{"formula": "CaMn2F6", "sg": "No. 15", "xc": "DFT-r2SCAN", "site magnetic moment (max.) [μB]": 4.37, "spontaneous magnetization [T]": 0.00, "energy gain of the FM state over the most stable alternative spin configuration [meV per magnetic atom]": -10}
{"formula": "Li4Mg2Os2O9", "sg": "C2/m", "xc": "DFT-r2SCAN", "site magnetic moment (max.) [μB]": 1.32, "spontaneous magnetization [T]": 0.42}
{"formula": "Cr2TeO6", "sg": "No. 136", "xc": "DFT-r2SCAN", "site magnetic moment (max.) [μB]": 2.36, "spontaneous magnetization [T]": 0.00, "energy gain of the FM state over the most stable alternative spin configuration [meV per magnetic atom]": -37, "experiment": "ordered moment = 2.5 μB (tetragonal, for Cr, neutron diffraction)"}
{"formula": "Mn(OH)3·H2O", "sg": "No. 7", "xc": "DFT-r2SCAN", "site magnetic moment (max.) [μB]": 3.30, "spontaneous magnetization [T]": 0.00, "energy gain of the FM state over the most stable alternative spin configuration [meV per magnetic atom]": -4}
{"formula": "RbFeTe2O8", "sg": "No. 12", "xc": "r2SCAN+U", "site magnetic moment (max.) [μB]": 3.97, "spontaneous magnetization [T]": 0.00, "energy gain of the FM state over the most stable alternative spin configuration [meV per magnetic atom]": -12}
{"formula": "TlCuMn2Te3", "sg": "No. 38", "xc": "r2SCAN+rVV10", "site magnetic moment (max.) [μB]": 4.36, "spontaneous magnetization [T]": 0.00, "energy gain of the FM state over the most stable alternative spin configuration [meV per magnetic atom]": -57}
{"formula": "URhPtGaSi", "sg": "Cmme", "xc": "DFT-r2SCAN", "site magnetic moment (max.) [μB]": 2.42, "spontaneous magnetization [T]": 0.00, "absolute spin polarisation at the Fermi level [%]": 0.0, "energy gain of the FM state over the most stable alternative spin configuration [meV per magnetic atom]": -35}
{"formula": "Rb2FeVO5", "sg": "No. 4", "xc": "DFT-HSE06", "site magnetic moment (max.) [μB]": 3.72, "spontaneous magnetization [T]": 0.00, "energy gain of the FM state over the most stable alternative spin configuration [meV per magnetic atom]": -204}
{"formula": "Li5Yb2PbBi2", "sg": "No. 107", "xc": "r2SCAN+rVV10", "remark": "the magnetic order is undecided", "site magnetic moment (max.) [μB]": 0.19, "spontaneous magnetization [T]": 0.00, "absolute spin polarisation at the Fermi level [%]": 0.0, "energy gain of the FM state over the most stable alternative spin configuration [meV per magnetic atom]": -1}
{"formula": "KCr4O8", "sg": "No. 87", "xc": "r2SCAN+rVV10", "site magnetic moment (max.) [μB]": 1.93, "spontaneous magnetization [T]": 0.76, "absolute spin polarisation at the Fermi level [%]": 100, "energy gain of the FM state over the most stable alternative spin configuration [meV per magnetic atom]": 18, "experiment": "saturation moment per atom = 0.68 μB"}
{"formula": "molybdenum(II) chloride (MoCl2)", "sg": "No. 12", "xc": "r2SCAN+U+rVV10", "site magnetic moment (max.) [μB]": 2.53, "spontaneous magnetization [T]": 0.00}
{"formula": "NaRuO3", "sg": "No. 167", "xc": "DFT-r2SCAN", "site magnetic moment (max.) [μB]": 1.29, "spontaneous magnetization [T]": 0.00}
{"formula": "Mn2RhSe4", "sg": "No. 74", "xc": "r2SCAN+rVV10", "site magnetic moment (max.) [μB]": 4.10, "spontaneous magnetization [T]": 0.00, "absolute spin polarisation at the Fermi level [%]": 0.0, "energy gain of the FM state over the most stable alternative spin configuration [meV per magnetic atom]": -25}
{"formula": "CsMo3O8", "sg": "No. 164", "xc": "DFT-r2SCAN", "site magnetic moment (max.) [μB]": 1.38, "spontaneous magnetization [T]": 0.00, "energy gain of the FM state over the most stable alternative spin configuration [meV per magnetic atom]": -62}
{"formula": "MnNi", "sg": "No. 62", "xc": "DFT-r2SCAN", "site magnetic moment (max.) [μB]": 3.58, "spontaneous magnetization [T]": 0.00, "absolute spin polarisation at the Fermi level [%]": 0.0, "energy gain of the FM state over the most stable alternative spin configuration [meV per magnetic atom]": -174}
{"formula": "GdCoNi3B", "sg": "P6/mmm", "xc": "DFT-r2SCAN", "site magnetic moment (max.) [μB]": 7.16, "spontaneous magnetization [T]": 0.00, "absolute spin polarisation at the Fermi level [%]": 0.0, "energy gain of the FM state over the most stable alternative spin configuration [meV per magnetic atom]": -50}
{"formula": "GeRuO4", "sg": "No. 109", "xc": "DFT-r2SCAN", "site magnetic moment (max.) [μB]": 0.98, "spontaneous magnetization [T]": 0.00}
{"formula": "Ca3Mn4Sc2O11", "sg": "Cm", "xc": "r2SCAN+U", "remark": "the magnetic order is undecided", "site magnetic moment (max.) [μB]": 4.17, "spontaneous magnetization [T]": 0.10, "energy gain of the FM state over the most stable alternative spin configuration [meV per magnetic atom]": -12}
{"formula": "PtRhO4", "sg": "No. 10", "xc": "DFT-r2SCAN", "remark": "the magnetic order is undecided", "site magnetic moment (max.) [μB]": 0.38, "spontaneous magnetization [T]": 0.18, "absolute spin polarisation at the Fermi level [%]": 87, "energy gain of the FM state over the most stable alternative spin configuration [meV per magnetic atom]": 1}
{"formula": "Li4IrO5", "sg": "No. 2", "xc": "DFT-r2SCAN", "site magnetic moment (max.) [μB]": 1.06, "spontaneous magnetization [T]": 0.00, "energy gain of the FM state over the most stable alternative spin configuration [meV per magnetic atom]": -33}
{"formula": "NaVW2O8", "sg": "No. 3", "xc": "DFT-PBEsol", "site magnetic moment (max.) [μB]": 1.30, "spontaneous magnetization [T]": 0.17, "absolute spin polarisation at the Fermi level [%]": 100, "energy gain of the FM state over the most stable alternative spin configuration [meV per magnetic atom]": 12}
{"formula": "Ca2Ir2Be", "sg": "No. 15", "xc": "DFT-r2SCAN", "site magnetic moment (max.) [μB]": 0.19, "spontaneous magnetization [T]": 0.05, "absolute spin polarisation at the Fermi level [%]": 8, "energy gain of the FM state over the most stable alternative spin configuration [meV per magnetic atom]": 1}
{"formula": "Tl3VBr5", "sg": "P63/mcm", "xc": "r2SCAN+U", "site magnetic moment (max.) [μB]": 2.62, "spontaneous magnetization [T]": 0.00, "energy gain of the FM state over the most stable alternative spin configuration [meV per magnetic atom]": -15}
{"formula": "LiThSi", "sg": "No. 189", "xc": "DFT-r2SCAN", "remark": "the magnetic order is undecided", "site magnetic moment (max.) [μB]": 0.10, "spontaneous magnetization [T]": 0.05, "absolute spin polarisation at the Fermi level [%]": 17, "energy gain of the FM state over the most stable alternative spin configuration [meV per magnetic atom]": 2}